DFT results

## In(101)/ZnF$_2$(110) (rutile type)
r2SCAN+rVV10 results
spacing: 2.20 Å

## AgMg(110)/HfO$_2$(111) (baddeleyite structure)
r2SCAN+rVV10 results
spacing: 1.71 Å

## In(101)/SrMoO$_4$(112) (scheelite type)
r2SCAN+rVV10 results
spacing: 2.07 Å

## Ga(010) on HfO2(110) (polar orthorhombic hafnia structure)
r2SCAN+rVV10 results
spacing: 1.98 Å

## Au(111)/WO$_3$(010) (monoclinic tungsten trioxide type)
r2SCAN+rVV10 results
spacing: 2.13 Å

## Pt(111) on LiNbO3(11−20) (lithium niobate structure)
r2SCAN+rVV10 results
spacing: 1.97 Å

## Mo(110)/SnO$_2$(110) (rutile type)
r2SCAN+rVV10 results
spacing: 1.51 Å

## RuAl(110) on Mo2N(100) (anti-anatase structure)
r2SCAN+rVV10 results
spacing: 2.26 Å

## TiAl(101)/LaAlO$_3$(10−14) (rhombohedral perovskite type)
r2SCAN+rVV10 results
spacing: 1.41 Å